Calculated properties

Task: estimate the r²SCAN result for Ti2TaRh5 (Pbam, No. 55).
Answer: calculated band gap in the presence of spin-orbit coupling 0.00 eV

Q: What does r2SCAN+rVV10 give for Sr5Bi2 (C2/c, No. 15)?
A: The calculated band gap in the presence of spin-orbit coupling is 0.00 eV.

Q: What does HSE give for Ca3InP (C2/m, No. 12)?
A: The calculated band gap in the presence of spin-orbit coupling is 0.00 eV.

Q: What does r²SCAN give for Sc6Ni2Au (Immm, No. 71)?
A: The calculated band gap in the presence of spin-orbit coupling is 0.00 eV.

Task: estimate the r2SCAN+rVV10 result for Rb4YAc3Se8 (R-3m, No. 166).
Answer: calculated band gap in the presence of spin-orbit coupling 2.44 eV